Formula  Symmetry  Case  Functional  Remark  Result
Zn3CoFe8O16  P-4m2  at 600 K  r²SCAN+U  -  ω at 50% κph accumulation (100 nm grains) 82 1/cm; ω at 90% κph accumulation (100 nm grains) 229 1/cm
LaSH  No. 187  9 GPa  GW (G0W0 from HSE06)  -  calculated minimum vertical band gap 3.757 eV
SrPd2Cu3  No. 191  -  r2SCAN meta-GGA  -  average net Bader charge per Sr atom 1.37 e; average net Bader charge per Pd atom -0.58 e; average net Bader charge per Cu atom -0.07 e
NaLiCaBr4  No. 74  -  r²SCAN+rVV10  -  avg. Bader vol. (Na) 9.2 Å³; avg. Bader vol. (Li) 4.1 Å³; avg. Bader vol. (Ca) 13.6 Å³; avg. Bader vol. (Br) 42.7 Å³
KCuMoCl6  No. 15  -  r²SCAN+U+rVV10  -  formation energy relative to the convex hull 31 meV/atom; calculated density 2.88 g/cm3
Zr3Mn2Ni  No. 123  -  r2SCAN meta-GGA  -  calculated energy gap 0.00 eV
Ta2O5  No. 8  Hf incorporated on the Ta sublattice (Hf_{Ta}), 2a position with (x, y, z) = (0.48, 0, 0.45)  r²SCAN with HSE06 band edges  -  unpaired electron count at charge +1 0.00; unpaired electron count at charge 0 1; unpaired electron count at charge -1 0.00
Li2CN2  No. 139  Cd incorporated on the Li sublattice (Cd_{Li})  HSE06 hybrid DFT  -  (-/+) level relative to the valence band maximum 3.20 eV; (-/+) level's depth below the conduction band minimum 1.69 eV
BaSrAuP  No. 216  -  PET-MAD-S 1.6 (machine-learned potential)  without LO-TO splitting  maximum zone-center phonon frequency (no LO-TO splitting) 152 1/cm
Ag2Pd2SbAs  P4mm  -  v2-sregTM  -  calculated energy gap 0.00 eV
Ru2CoCu4Al  No. 160  Pd incorporated on the Ru sublattice (Pd_{Ru}) (next to 3 Al, 1 Co, 7 Cu and 3 Ru), site fraction 1/8  DFT (PBEsol)  -  N(E) within ~0.4 eV of EF 0.735 states/eV per atom; spin polarisation in the vicinity of the Fermi level -14.48 %; total magnetic moment per cell 8.822 μ_B; largest atomic spin magnetic moment 1.627 μ_B
CdTiN2  No. 33  -  DFT (PBEsol)  -  calculated minimum vertical band gap 2.502 eV